r2SCAN meta-GGA predicts that monoclinic VWP4 (space group Cm, no. 8) has a Fermi-level density of states g(EF) in the presence of SOC of 0.32 per eV per atom and a SOC-corrected cohesive energy of 4.82 eV/atom. r2SCAN meta-GGA predicts that monoclinic Mg8CuAu2 (space group C2/m, no. 12) has a CIELAB lightness L* of 92, a CIE a* of -1, a colour coordinate b* of 5 and a CIELAB chroma C* of 5. r2SCAN+U predicts that orthorhombic PbMgMn2F8 (space group Cmmm, no. 65) has a zz component of the Pb electric-field-gradient tensor in its principal axis system of 18.7 ×10²¹ V/m², a Pb quadrupolar asymmetry parameter ηQ of 0.09, a zz component of the Mg electric-field-gradient tensor in its principal axis system of 0.89 ×10²¹ V/m², a Mg quadrupolar asymmetry parameter ηQ of 0.09, a Mg quadrupolar coupling magnitude of 4.26 MHz and a highest-frequency Mg NQR line of 1.28 MHz. r2SCAN meta-GGA gives rhombohedral SrAgIn2 (space group R-3m, no. 166) a real part of the relative permittivity at 633 nm of -2.6 and an absorptive part ε2 of the complex permittivity for 633 nm light of 8.5. r2SCAN meta-GGA predicts that tetragonal La2Pt3GeSi4 (space group P-4m2, no. 115) has a calculated band gap with SOC of 0.00 eV. r2SCAN+rVV10 predicts that rhombohedral Ge4As2Te7 (space group R3m, no. 160) has a cell volume per atom of 27.4 Å^3/atom. r2SCAN+rVV10 shifted to the HSE06 gap predicts that CsTlCuCl6 (space group C2) has a n(0) of 1.74, a high-frequency dielectric constant of 3.02, a refractive index at 589 nm of 1.78, a Δn(λ → ∞) of 0.103, a birefringence at 589 nm of 0.123 and an Abbe number of 24. r2SCAN meta-GGA gives Rb4Hf5O12 (space group P-3m1) an energy above hull (E_hull) of 0.0 meV atom⁻¹, an energy of cohesion of 6.47 eV/atom, a volumetric mass density of 7.69 g/cm^3 and a formation energy per atom including spin-orbit coupling of -3.189 eV/atom. r2SCAN+U predicts that orthorhombic Sr4Y2Cu4Fe2O15 (space group Fmmm, no. 69) has a d ln μ/d ln V of the magnetic moment μ of 0.30 and a bulk modulus B of 137 GPa. r2SCAN meta-GGA predicts that monoclinic CaAg2IrF8 (space group P2/m, no. 10) has a magnetization M of 0.08 Bohr magnetons per atom. HSE06 hybrid DFT gives Pt3Zn (space group P4/mmm) a calculated VBM–CBM gap of 0.00 eV. DFT-LDA gives monoclinic CaGe4O9 (space group C2, no. 5) (-0.5% biaxial strain in the (010) plane) a cell volume per atom of 11.6 Å^3/atom. r2SCAN meta-GGA gives the 193Ir Mössbauer spectrum of SrMg4Ir (space group Pmma) an Ir Mössbauer isomer shift with respect to iridium metal of 1.11 mm/s. r2SCAN+D3(BJ) predicts that a neutral Mg vacancy (site 2 of 2) in MgZnO2 (space group P-421m) (32-atom cell, from the pure elements) has an E_f of 8.78 eV. Experiment gives Ru (P63/mmc) a Debye temperature of 580 K (A3). HSEsol gives hexagonal close-packed ruthenium metal a Debye temp. of 613 K. r2SCAN meta-GGA predicts that crystalline NbAlN2/HfO2 (remark: a learned potential made the glass) has a Φm of the separated electrode of 3.852 eV and a W_sep (unrelaxed) of 3.293 J/m². r2SCAN meta-GGA predicts that wolframite-type gallium orthotantalate (space group P2/c, no. 13) (+1% uniaxial strain along [100]) has a min. optical phonon freq. at Γ (imag. as negative) of 115.8 cm^-1, a mean high-frequency relative permittivity of 4.627 and a n_avg (long-wavelength limit, mean over directions) of 2.151. r2SCAN with hybrid band edges predicts that Ti0.8Nb0.2O2.1/4H-SiC (remark: a learned potential made the glass) has a valence band offset ΔEv (positive if lower in Ti0.8Nb0.2O2.1) of 1.86 eV. r2SCAN meta-GGA gives Gd4Al4O11 (space group Pm) (at 300 K) a frequency below which phonons contribute 50% of κL of 61 cm^-1 and a frequency below which phonons contribute 90% of κL of 294 cm^-1. HSE06 hybrid DFT predicts that ScTiRu (space group P-62m) has a calculated VBM–CBM gap of 0.00 eV. PBEsol+DMFT predicts that tetragonal VSn3 (space group I4/mmm, no. 139) has a maximum long-time d-shell magnetic moment in the paramagnetic phase of 3.349 μ_B and a largest equal-time local magnetic moment of any d shell of 3.541 μ_B. r2SCAN+D3(BJ) predicts that Zr2Ti2Pd3PtSi4 (space group Fmm2) has a cell volume per atom of 17.5 Å^3/atom. HSE06 hybrid DFT predicts that monoclinic Cs2Cu3CoF12 (space group C2/m, no. 12) has a maximum absolute site-projected moment within Co spheres of 3.15 μ_B, a maximum absolute site-projected moment within Cu spheres of 1.14 μ_B and a maximum absolute site-projected moment within F spheres of 0.15 μ_B. r2SCAN meta-GGA predicts that orthorhombic ScFeSi (space group Pnma, no. 62) has a maximum on-site magnetic moment of 2.43 μ_B, a magnetic polarization J of 0.00 T, a magnitude of the spin polarisation of the Fermi-level density of states of 0.00 % and an energy advantage of parallel spin alignment over the best alternative arrangement of -38 meV per magnetic atom.